Formula  Space group  Method  Field gradient Vzz (Mg) [×10²¹ V/m²]  Field gradient's asymmetry (Mg)  Quadrupole coupling size (Mg) [MHz]  Highest NQR line (Mg) [MHz]  Field gradient Vzz (Sn) [×10²¹ V/m²]  Field gradient's asymmetry (Sn)
Ba2MgSnTe5  #36  r²SCAN+rVV10  0.99  0.41  4.77  1.39  4.15  0.62